First-principles data

With r2SCAN meta-GGA, we obtain for the (110) surface of Ca2CuF8 (C2/m) (ending in F over Cu, from the bulk band edges) (remark: The electron affinity lies outside the usual range, so it may be wrong) a surface ionization energy of 10.20 eV.